| Formula | Space group | Case | Method | Remark | Result |
|---|---|---|---|---|---|
| tetragonal yttrium molybdate | P-421m, no. 113 | Eu_Y center | r2SCAN with HSE06 band edges | - | acceptor ionization energy (0/1-) 3.63 eV; transition level ε(0/1-) measured down from the CBM 1.39 eV |
| triclinic Te2O3F2 | P-1, no. 2 | Va_O center, Wyckoff site 2i, x = 0.39, y = 0.15, z = 0.07 | HSE06 | further charges may be stable | transition level ε(2+/0) measured from the VBM 2.32 eV; transition level ε(2+/0) measured down from the CBM 2.34 eV; transition level ε(0/2-) measured from the VBM 3.39 eV; transition level ε(0/2-) measured down from the CBM 1.27 eV |
| beta-GeS2 | P21/c | S vacancy, site 4e at 0.33 0.03 0.8 | HSE06 | - | transition level ε(2+/0) measured from the VBM 0.63 eV; transition level ε(2+/0) measured down from the CBM 2.84 eV; acceptor ionization energy (0/1-) 2.89 eV; transition level ε(0/1-) measured down from the CBM 0.58 eV; transition level ε(1-/2-) measured from the VBM 3.00 eV; transition level ε(1-/2-) measured down from the CBM 0.47 eV |
| hexagonal SrCaP2 | P-62m, no. 189 | C_P center, Wyckoff site 4h, x = 1/3, y = 2/3, z = 0.31 | r2SCAN+rVV10 with HSE06 band edges | - | transition level ε(1+/0) measured from the VBM 0.49 eV; donor ionization energy (1+/0) 0.64 eV; acceptor ionization energy (0/1-) 0.97 eV; transition level ε(0/1-) measured down from the CBM 0.17 eV |
| cuprite (copper(I) oxide) | - | N_O–Va_O pair | HSE06 | - | acceptor ionization energy (0/1-) 0.53 eV; transition level ε(0/1-) measured down from the CBM 1.50 eV |
| orthorhombic Al5As3S3 | Pmm2, no. 25 | As_i center | HSE06 | further charges may be stable | transition level ε(2+/1+) measured from the VBM 0.18 eV; transition level ε(2+/1+) measured down from the CBM 2.13 eV; transition level ε(1+/1-) measured from the VBM 1.42 eV; transition level ε(1+/1-) measured down from the CBM 0.88 eV |
| Ag2GaAlTe4 | I-4 | Ag on Ga's site | HSE06 | - | transition level ε(1-/2-) measured from the VBM 0.71 eV; transition level ε(1-/2-) measured down from the CBM 0.93 eV |
| tetragonal bismuth copper oxyselenide | P4/nmm, no. 129 | Mg_Cu center | HSE06 | - | transition level ε(1+/0) measured from the VBM 1.13 eV; donor ionization energy (1+/0) 0.00 eV |
| BaAgAs | P63/mmc | interstitial Ag | r2SCAN+rVV10 with HSE06 band edges | further charges may be stable | transition level ε(1+/1-) measured from the VBM 0.39 eV; transition level ε(1+/1-) measured down from the CBM 0.30 eV |
| tetragonal ZnIn2SnP4 | I-42m, no. 121 | Va_P center | r2SCAN with HSE06 band edges | - | transition level ε(1+/0) measured from the VBM 0.75 eV; donor ionization energy (1+/0) 0.71 eV; acceptor ionization energy (0/1-) 0.86 eV; transition level ε(0/1-) measured down from the CBM 0.60 eV |
| α-Al2O3 | R-3c | N on O's site next to interstitial H | r2SCAN | - | transition level ε(2+/1+) measured from the VBM -0.32 eV; transition level ε(1+/0) measured from the VBM 0.36 eV; transition level ε(0/2-) measured from the VBM 6.06 eV |
| trigonal molybdenum sulfide selenide | P-3m1, no. 164 | Va_Mo center | HSE06 | further charges may be stable | acceptor ionization energy (0/1-) 0.30 eV; transition level ε(0/1-) measured down from the CBM 0.99 eV; transition level ε(1-/2-) measured from the VBM 0.96 eV; transition level ε(1-/2-) measured down from the CBM 0.34 eV |